DFT results

* Pt2 Sc3 (space group #148): r2SCAN mean Bader basin volume V_Bader of Sc 11.9 Å^3, mean Bader basin volume V_Bader of Pt 32.6 Å^3
* dysprosium tungstate (Dy2W3O12) (space group #15): r²SCAN shifted to the HSE06 gap static refractive index n(0) 2.03, optical dielectric constant 4.12, refractive index at a wavelength of 589 nm 2.07, optical anisotropy Δn in the long-wavelength limit 0.066, 589 nm birefringence 0.071, Abbe number Vd 35
* YPS (space group P4/nmm): HSE06 calculated VBM–CBM gap 0.00 eV
* Ba2 Cu3 F14 Mg1 (space group #2): r2SCAN ⟨q_Bader⟩(Ba) 1.76 e, ⟨q_Bader⟩(Cu) 1.65 e, ⟨q_Bader⟩(Mg) 1.82 e, ⟨q_Bader⟩(F) -0.74 e
* aluminum nitride (AlN) (space group #160): LDA calculated VBM–CBM gap 3.77 eV [experiment: AlN (hexagonal): band gap = 6.2 eV (300 K, direct)]
* Mg3WN4 (space group Pmn21): r2SCAN NLO coefficient d_powder 3.23 pm/V, maximum SHG coefficient d for parallel pump and harmonic polarizations 3.85 pm/V, Miller's rule coefficient Δ 0.071 pm/V
* Cu1 Pd1 Pt1 Se4 (space group #74): HSE06 calculated VBM–CBM gap 0.00 eV
* F6 Np1 Rb3 (space group #14): r²SCAN+U local magnetic moment on Np 3.43 Bohr magnetons
* wurtzite GaN (space group P63mc), Ca on Ga's site next to a vacancy of Ga: HSE06 (remark: Ca_Ga–v_Ga(+2) can rearrange into a lower defect; the host may rearrange around Ca_Ga–v_Ga(+2); Ca_Ga–v_Ga can rearrange into a lower defect) association energy ((Ca(Ga)–V(Ga))[2+] formed from Ca(Ga)[+] + V(Ga)[+], isolated defects minus complex) 2.64 eV
* Be1 Cs2 Se2 (space group #65): HSE06 calculated VBM–CBM gap 3.67 eV
* Fe6 Ge1 V1 (space group #166), (01-18) surface: r2SCAN specific surface energy 2.22 J/m^2
* Sn4Te3Se (space group Cmmm): r²SCAN+rVV10 partial DOS of Sn 5s states at EF per eV and Sn atom 0.002, partial DOS of Sn 5p states at EF per eV and Sn atom 0.013, partial DOS of Te 5s states at EF per eV and Te atom 0.002, partial DOS of Te 5p states at EF per eV and Te atom 0.003, partial DOS of Se 4p states at EF per eV and Se atom 0.004
* Ca1 O4 Y2 (space group #63), yttrium vacancy (V(Y)): HSE06 (3+/2+) defect level above the top of the valence band 0.48 eV, (3+/2+) defect level below the bottom of the conduction band 4.24 eV, (2+/+) defect level above the top of the valence band 0.87 eV, (2+/+) defect level below the bottom of the conduction band 3.85 eV, (+/2-) defect level above the top of the valence band 1.26 eV, (+/2-) defect level below the bottom of the conduction band 3.46 eV
* Pt1 Se1 Te1 (space group #156): rev-vdW-DF2 formation enthalpy -0.34 eV per atom
* Zr5FePb3 (space group P63/mcm): r2SCAN formation enthalpy -0.34 eV per atom
* Hf1 Se10 Ti4 (space group #164): r²SCAN+rVV10 Vzz at the Hf nucleus -9.15 ×10²¹ V/m², EFG asymmetry parameter η at the Hf site 0.00, Hf quadrupolar coupling constant CQ (absolute value) 746 MHz, maximum hafnium nuclear quadrupole resonance (NQR) frequency 160 MHz
* gallium monoxide (GaO) (space group #92), substitutional fluorine impurity at the oxygen site (F(O)): r²SCAN with HSE06 band edges (remark: further charges may be stable) emission FWHM at room temperature for hole capture in charge state -1 0.57 eV
* C4 Ca3 O12 Pb1 (space group #155): r2SCAN formation enthalpy -2.19 eV per atom
* Ba1 F4 Fe1 (space group #36): r²SCAN+U shifted to the HSE06 gap E_onset (direct absorption, α = 1/μm) 6.07 eV, calculated energy difference ΔE (absorption onset minus band gap) 2.07 eV, E_onset (direct absorption, α = 10/μm) 6.19 eV, optical absorption coefficient for vertical transitions at a wavelength of 589 nm 0.00 per μm, ideal solar cell efficiency η (thickness L = 0.5 μm, direct absorption) 0.0 %
* B2 S4 Sr1 (space group #66), at 600 K: r2SCAN percentage ratio of third-order to harmonic forces under classical thermal sampling 22, percentage contribution of four-phonon processes to the scattering of heat-carrying phonons 12, wave-like tunneling share of κL in percent 6
* Al1 As1 Ga1 In2 Sb3 (space group #1), +2% biaxial strain in the (001) plane: HSE06 calculated direct gap Eg,dir 0.572 eV, strain energy per atom 5.832 meV per atom, average in-plane normal stress (+ tensile, − compressive) 1.541 GPa
* lithium tantalate (LiTaO3) (space group #2): r2SCAN energy above the convex hull 63 meV per atom, cohesive energy Ec 6.49 eV per atom, density 6.39 g/cm^3, spin-orbit-corrected formation energy per atom -2.881 eV per atom [experiment: LiTaO3 (R3c): density = 7.454 g/cm³; LiTaO3 (hexagonal, R3c): formation enthalpy = -1419.2 kJ/mol (298 K)]
* Ag1 Cu2 Pt1 (space group #123): PBEsol D(E) averaged from about 0.4 eV below to about 0.4 eV above EF 0.428 states/eV per atom
* Cr1 In1 O2 (space group #166), +1% biaxial strain in the (11-20) plane: MACE-MPA-0 (machine-learned potential) volume 13.7 Å3/atom